DFT results

## tetragonal Na3Ba2Se2Te2 [I4/mmm]
PBEsol results
cell volume per atom: 31.5 A^3/atom

## silicon (Si), Zn_Si–B_Si center
HSE06 results
binding energy of the complex ((B_Si–Zn_Si)⁰ formed from B_Si⁻ + Zn_Si⁺, > 0 is attractive): 0.47 eV
binding energy of the complex ((B_Si–Zn_Si)⁻ formed from B_Si⁻ + Zn_Si⁰, > 0 is attractive): 0.25 eV
binding energy of the complex ((B_Si–Zn_Si)²⁻ formed from B_Si⁻ + Zn_Si⁻, > 0 is attractive): -0.25 eV

## AlB2-type vanadium diboride [P6/mmm]
anisotropic Eliashberg theory in r2SCAN results
anisotropic Migdal–Eliashberg critical temperature Tc calculated with r²SCAN: 0.4 K

## monoclinic Bi4Pt2Pd [C2/m]
r2SCAN+rVV10 results
4d-projected electron count per Pd site in the occupied bands: 9.3
band center ε_4d − EF of occupied Pd states: -3.30 eV
5d-projected electron count per Pt site in the occupied bands: 9.0
band center ε_5d − EF of occupied Pt states: -3.49 eV
6s-projected electron count per Bi site in the occupied bands: 1.8
band center ε_6s − EF of occupied Bi states: -11.09 eV

## monoclinic TcAg2O2F4 [C2/m]
r2SCAN results
E_above_hull: 27 meV/atom
cohesive energy: 3.92 eV per atom
calculated density: 5.51 g cm⁻³

## tetragonal HgCu2SiS4 [I-42m]
r2SCAN results
piezoelectric stress coefficient e33 maximized over crystal orientation: 0.48 C/m2
highest longitudinal piezoelectric charge constant d: 6.0 pC/N
maximum shear piezoelectric charge constant: 15.0 pC/N
hydrostatic piezoelectric strain coefficient (magnitude): 0.0 pC/N
largest longitudinal piezoelectric voltage constant: 49.9 mV m/N
largest electromechanical coupling k_t²: 1.4 %

## MAX-phase chromium aluminum carbide
r2SCAN results
F_vib(50 K): 67 meV/atom
F_vib(100 K): 66 meV/atom
F_vib(200 K): 60 meV/atom
F_vib(298 K): 45 meV/atom
F_vib(600 K): -34 meV/atom
F_vib(1000 K): -195 meV/atom

## tetragonal Ga2Pt4Ca [P42/mnm]
r2SCAN results
net spin moment: 0.00 μB per atom